Computed values

Q: What does DFT-r2SCAN give for Mg23Y6S in Fm-3m?
A: The unscreened plasma energy of free electrons is 2.36 eV, the lowest plasmon is 11.40 eV, the plasmonic quality −ε1/ε2 at 633 nm is 0.57, the sunlight absorbed by an opaque piece is 30 %, the daylight through a 10 nm film is 21 % and the mean interband ε2 from 800 to 2500 nm is 56.

Q: What does DFT-r2SCAN give for PtRh2La6N in R3?
A: The unscreened plasma energy of free electrons is 1.46 eV, the lowest plasmon is 10.78 eV, the sunlight absorbed by an opaque piece is 49 %, the daylight through a 10 nm film is 34 %, the width of hyperbolic range is 0.00 eV and the mean interband ε2 from 800 to 2500 nm is 34.

Task: estimate the r2SCAN+rVV10 result for Ca2SnBi6 in C2/m.
Answer: unscreened plasma energy of free electrons 3.90 eV, least unscreened plasma energy over polarisations 3.12 eV, lowest plasmon 13.11 eV, plasmonic quality −ε1/ε2 at 633 nm 0.44, sunlight absorbed by an opaque piece 33 % and daylight through a 10 nm film 18 %

Task: estimate the DFT-r2SCAN result for HgSc3O in Pm-3m.
Answer: unscreened plasma energy of free electrons 2.98 eV, lowest plasmon 13.42 eV, sunlight absorbed by an opaque piece 49 %, daylight through a 10 nm film 20 % and mean interband ε2 from 800 to 2500 nm 12

Q: What does DFT-r2SCAN give for IrRhFe in I4mm?
A: The unscreened plasma energy of free electrons is 4.71 eV, the plasmonic quality −ε1/ε2 at 633 nm is 0.53, the sunlight absorbed by an opaque piece is 25 %, the daylight through a 10 nm film is 10 % and the mean interband ε2 from 800 to 2500 nm is 93.

Q: What does DFT-r2SCAN give for Pd3Au2Ge in Cmmm?
A: The unscreened plasma energy of free electrons is 5.21 eV, the least unscreened plasma energy over polarisations is 4.71 eV, the plasmonic quality −ε1/ε2 at 633 nm is 0.41, the sunlight absorbed by an opaque piece is 35 %, the daylight through a 10 nm film is 31 % and the width of hyperbolic range is 0.00 eV.

Q: What does r2SCAN+rVV10 give for Ni5SiTe2 in I4/mmm?
A: The unscreened plasma energy of free electrons is 3.40 eV, the least unscreened plasma energy over polarisations is 1.36 eV, the lowest plasmon is 18.75 eV, the plasmonic quality −ε1/ε2 at 633 nm is 0.26, the sunlight absorbed by an opaque piece is 41 % and the daylight through a 10 nm film is 25 %.

Q: What does DFT-r2SCAN give for Ru3Nb13 in Amm2?
A: The unscreened plasma energy of free electrons is 5.73 eV, the least unscreened plasma energy over polarisations is 5.58 eV, the lowest plasmon is 10.80 eV, the plasmonic quality −ε1/ε2 at 633 nm is 0.28, the sunlight absorbed by an opaque piece is 31 % and the daylight through a 10 nm film is 15 %.

Q: What does DFT-r2SCAN give for CuTi3C in Pm-3m?
A: The unscreened plasma energy of free electrons is 2.88 eV, the lowest plasmon is 15.40 eV, the sunlight absorbed by an opaque piece is 49 %, the daylight through a 10 nm film is 18 % and the mean interband ε2 from 800 to 2500 nm is 19.

Q: What does DFT-r2SCAN give for Fe2CoSi in Pmmm?
A: The unscreened plasma energy of free electrons is 4.60 eV, the least unscreened plasma energy over polarisations is 4.47 eV, the lowest plasmon is 19.73 eV, the sunlight absorbed by an opaque piece is 42 %, the daylight through a 10 nm film is 24 % and the width of hyperbolic range is 0.00 eV.

Task: estimate the DFT-r2SCAN result for Fe2Mn2Cr2GeSi in P-4m2.
Answer: unscreened plasma energy of free electrons 2.95 eV, least unscreened plasma energy over polarisations 2.57 eV, lowest plasmon 17.95 eV, plasmonic quality −ε1/ε2 at 633 nm 0.05, sunlight absorbed by an opaque piece 43 % and daylight through a 10 nm film 19 %

Q: What does DFT-r2SCAN give for ZnCu2Y3 in P4/mmm?
A: The unscreened plasma energy of free electrons is 4.33 eV, the least unscreened plasma energy over polarisations is 4.09 eV, the lowest plasmon is 12.28 eV, the plasmonic quality −ε1/ε2 at 633 nm is 0.08, the sunlight absorbed by an opaque piece is 42 % and the daylight through a 10 nm film is 40 %.

Task: estimate the DFT-r2SCAN result for Zn5Sr2Si3 in P4mm.
Answer: unscreened plasma energy of free electrons 4.08 eV, least unscreened plasma energy over polarisations 2.12 eV, lowest plasmon 13.39 eV, sunlight absorbed by an opaque piece 48 %, daylight through a 10 nm film 23 % and width of hyperbolic range 0.51 eV

Q: What does DFT-r2SCAN give for Li2B24C in P-4n2?
A: The unscreened plasma energy of free electrons is 2.51 eV, the least unscreened plasma energy over polarisations is 1.78 eV, the sunlight absorbed by an opaque piece is 68 %, the daylight through a 10 nm film is 76 %, the width of hyperbolic range is 0.12 eV and the mean interband ε2 from 800 to 2500 nm is 9.9.

Task: estimate the DFT-r2SCAN result for TmRu3B2 in P6/mmm.
Answer: unscreened plasma energy of free electrons 4.55 eV, least unscreened plasma energy over polarisations 3.89 eV, plasmonic quality −ε1/ε2 at 633 nm 0.24, sunlight absorbed by an opaque piece 38 %, daylight through a 10 nm film 33 % and mean interband ε2 from 800 to 2500 nm 43

Task: estimate the DFT-r2SCAN result for NiZrSc in Pnma.
Answer: unscreened plasma energy of free electrons 2.59 eV, least unscreened plasma energy over polarisations 2.19 eV, lowest plasmon 14.57 eV, sunlight absorbed by an opaque piece 48 %, daylight through a 10 nm film 26 % and width of hyperbolic range 0.00 eV

Q: What does DFT-r2SCAN give for CuPt2Pd2 in Immm?
A: The unscreened plasma energy of free electrons is 4.96 eV, the least unscreened plasma energy over polarisations is 3.63 eV, the plasmonic quality −ε1/ε2 at 633 nm is 0.87, the sunlight absorbed by an opaque piece is 25 %, the daylight through a 10 nm film is 20 % and the width of hyperbolic range is 0.00 eV.

Q: What does DFT-r2SCAN give for YbIrSn in P-62m?
A: The unscreened plasma energy of free electrons is 2.37 eV, the least unscreened plasma energy over polarisations is 2.23 eV, the lowest plasmon is 14.95 eV, the plasmonic quality −ε1/ε2 at 633 nm is 0.05, the sunlight absorbed by an opaque piece is 42 % and the daylight through a 10 nm film is 29 %.

Task: estimate the DFT-r2SCAN result for RhRuMgGe in F-43m.
Answer: unscreened plasma energy of free electrons 5.94 eV, lowest plasmon 19.43 eV, sunlight absorbed by an opaque piece 46 %, daylight through a 10 nm film 28 % and mean interband ε2 from 800 to 2500 nm 9.6

Q: What does r2SCAN+rVV10 give for ThLaRb2S4 in P2/m?
A: The unscreened plasma energy of free electrons is 2.18 eV, the least unscreened plasma energy over polarisations is 1.85 eV, the lowest plasmon is 11.65 eV, the sunlight absorbed by an opaque piece is 83 %, the daylight through a 10 nm film is 84 % and the width of hyperbolic range is 0.00 eV.

Task: estimate the DFT-r2SCAN result for Al2GaY3 in P-3m1.
Answer: unscreened plasma energy of free electrons 3.83 eV, least unscreened plasma energy over polarisations 3.67 eV, lowest plasmon 13.68 eV, plasmonic quality −ε1/ε2 at 633 nm 0.07, sunlight absorbed by an opaque piece 41 % and daylight through a 10 nm film 16 %

Q: What does DFT-r2SCAN give for AgSeS in R3m?
A: The unscreened plasma energy of free electrons is 4.75 eV, the least unscreened plasma energy over polarisations is 4.56 eV, the lowest plasmon is 4.50 eV, the width of clear window above plasmon is 0.00 eV, the plasmonic quality −ε1/ε2 at 633 nm is 0.25 and the sunlight absorbed by an opaque piece is 50 %.

Q: What does DFT-r2SCAN give for Pb2TlPd3Ca3 in Amm2?
A: The unscreened plasma energy of free electrons is 3.69 eV, the least unscreened plasma energy over polarisations is 3.41 eV, the lowest plasmon is 10.29 eV, the plasmonic quality −ε1/ε2 at 633 nm is 0.42, the sunlight absorbed by an opaque piece is 38 % and the daylight through a 10 nm film is 30 %.

Task: estimate the DFT-r2SCAN result for Sr4NiGa3 in Pmm2.
Answer: unscreened plasma energy of free electrons 2.64 eV, least unscreened plasma energy over polarisations 1.81 eV, lowest plasmon 10.48 eV, plasmonic quality −ε1/ε2 at 633 nm 0.32, sunlight absorbed by an opaque piece 46 % and daylight through a 10 nm film 40 %